First-principles data

AgTl4KS3 in Cm, #8 was studied in r2SCAN+rVV10, where its volume of the unit cell (Z = 2) equals 516.4 Å³.
Within r2SCAN, NbNiB2 in Pnma is found to have a unit cell volume of 153.8 Å³ and a number of formula units Z of 4.
Within r2SCAN, GeSiN2O in Cc, #9 is found to have a conventional cell volume of 255.7 Å³, a number of formula units Z of 4 and a volume per atom of 12.78 Å³.
anti-K2NiF4-type Bi2Ca4O was studied in PBEsol+D3(BJ), where its volume of the conventional unit cell equals 344.9 Å³ and its number of formula units Z equals 2.
TiMo2Ta3Nb6 in Immm, #71 was studied in r2SCAN, where its unit-cell volume equals 419.2 Å³, its number of atoms in the cell equals 24 and its volume per atom equals 17.47 Å³.
Within r2SCAN, BeBaSiO4 in Cm, #8 is found to have a unit cell volume (Z = 2) of 191.4 Å³.
Within r2SCAN, AgMn2Li5P4 in I-4, #82 is found to have a cell volume of 391.2 Å³, a number of atoms in the cell of 24 and a volume per atom of 16.30 Å³.
Within PBE, CuPt2 in I4/mmm, #139 is found to have a volume of the unit cell of 86.70 Å³, a number of atoms in the cell of 6 and a volume per atom of 14.45 Å³.
InAg in P4/nmm, #129 was studied in LAK, where its volume of the unit cell (4 atoms) equals 93.56 Å³.
Within LDA, Bi3SbTe4S2 in Pm, #6 is found to have a unit-cell volume (10 atoms) of 294.6 Å³.
Within GAM, ZnHgBeTe3 in Imm2, #44 is found to have a unit cell volume of 372.4 Å³ and a number of formula units Z of 2.
DyFeSn in Pnma was studied in PBE, where its unit cell volume equals 255.2 Å³, its number of atoms in the cell equals 12 and its volume per atom equals 21.27 Å³.
Within MACE-MPA-0 (machine-learned potential), YGdO3 in P3m1, #156 is found to have a unit-cell volume of 70.70 Å³ and a number of formula units Z of 1.
Within PBE, Co2As in P-62m, #189 is found to have a volume of the unit cell of 109.1 Å³ and a number of formula units Z of 3.
Within BEEF-vdW, CrKCs2BrCl5 in I4mm, #107 is found to have a volume of the unit cell (Z = 2) of 670.1 Å³.
W2Ta in P63/mmc, #194 was studied in vdW-DF-C09, where its unit cell volume equals 205.6 Å³ and its number of formula units Z equals 4.